Calculated properties

* KMnCl3 in P4/mbm: r2SCAN+U net moment 0.00 μB/formula unit
* tantalum platinum carbide (Ta₄PtC₃) in P6₃/mmc: r2SCAN net magnetic moment 0.00 μB/formula unit
* 9R-BaRuO3 in R-3m: MS2 total magnetic moment per formula unit 0.67 μB
* Cs₂ZnSF₂ in Pnma: HSE06 total spin moment 0.00 μB per formula unit
* lithium hydride (Li₅H) in I4/mmm: r2SCAN total magnetic moment 0.00 μB/formula unit
* Heusler Pd₂HfAl: r2SCAN total spin moment 0.00 μB per formula unit
* LaTeCl in Pnma: r2SCAN+rVV10 total magnetic moment 0.00 μB per formula unit
* Ti7Mn8Ga in Pm-3m: PBEsol total magnetic moment per formula unit 6.93 μB
* RhTaO4 in I41md: r2SCAN magnetic moment 0.00 μB per formula unit
* manganese iridium oxide (MnIrO₆) in C2: r2SCAN+rVV10 total magnetic moment per formula unit 0.00 μB
* h-ScMnO₃: PBE+U total magnetic moment 0.00 μB per formula unit
* Lu2VRe2Si4 in P21/c: PBE magnetic moment 0.00 μB per formula unit
* Y₂CI₂ in P3̄m1: r2SCAN+rVV10 magnetic moment per formula unit 0.00 μB
* CsLa₂Ni₄As₄O₂ in I4/mmm: r2SCAN magnetic moment 0.00 μB/formula unit
* rubidium zirconium oxide (Rb₂ZrO₃) in Cmce: r2SCAN magnetic moment 0.00 μB/formula unit
* Ti₂CN in P4/nmm: r2SCAN total magnetic moment 0.00 μB/formula unit
* yttrium indium vanadium chloride (YInVCl₆) in P3̄1c: r2SCAN+U+rVV10 net magnetic moment 0.00 μB/formula unit
* KNO2 in Cm: r2SCANh net moment 0.00 μB/formula unit
* chromium palladium telluride (Cr₂PdTe₆) in P3̄1m: OFR2 (remark: other calculations of this phase find no net moment) net magnetic moment 5.19 μB/formula unit
* Ba12Ni2Bi5Te in Pm: r2SCAN+rVV10 magnetic moment 2.47 μB per formula unit
* scandium rhodium carbide (Sc₂Rh₆C) in Fm3̄m: r2SCAN total spin moment per formula unit 0.00 μB
* rubidium rhodium oxide (Rb₃RhO₄) in I4/mmm: SCAN (remark: doubtful: the run may have ended in a false, metastable or unconverged electronic or spin state) total magnetic moment per formula unit 0.01 μB
* CrBi4Te7 in C2/m: r2SCAN (remark: another spin order may be lower) magnetic moment 4.00 μB per formula unit
* Cd(HCO2)2 in Pnnm: r2SCAN total magnetic moment per formula unit 0.00 μB
* vanadium tin selenide (VSnSe₄) in P2/m: rev-vdW-DF2 total magnetic moment 0.00 μB/formula unit
* Ni2WSb in Fm-3m: WC magnetic moment per formula unit 0.00 μB
* zircon DyVO₄: PBEsol+U (remark: other calculations of this phase find no net moment) net moment per formula unit 5.00 μB
* TiGeSb in P4/nmm: PBE magnetic moment 0.00 μB/formula unit
* MnFeAuAl in F-43m: revPBE (remark: another spin order may be lower) total magnetic moment 4.91 μB per formula unit
* Cr2SnTe5 in P3: r2SCAN+rVV10 (remark: the magnetic order is undecided) magnetic moment 5.50 μB per formula unit
* Tl₂MnI₂Br₄ in C2/m: r2SCAN+U+rVV10 total magnetic moment 3.01 μB per formula unit
* indium titanium nitride (In₃Ti₂N₅) in R3m: r2SCAN net magnetic moment 0.00 μB per formula unit